First-principles data

crystal  case  functional  remark  E(Si site, interior of Si) − E(main interface site) [eV]  energy for Si-site substitution in the sixth atomic plane of Si with respect to the main interfacial site [eV]  ΔE (substituting for Si in Si atomic layer 3, relative to the main interface site) [eV]  energy difference ΔE (substitutional site in the 2nd Si atomic plane minus main interfacial site) [eV]  E(Si site, 1st atomic layer of Si) − E(main interface site) [eV]  ΔE (interface interstitial minus main interface site) [eV]
Y3Si5(0001)/Si(111) interface with Ge substituted for Si  1.3×10¹⁴ per cm²  r²SCAN  an idealized interface; this method failed its lab check  0.15  0.15  0.16  0.16  0.00  0.19